Calculated properties

| compound | symmetry | method | interband ε2 (3 eV) | interband ε2 (5 eV) |
|---|---|---|---|---|
| monoclinic V8Mo3 | C2/m, #12 | r2SCAN meta-GGA | 23 | 13 |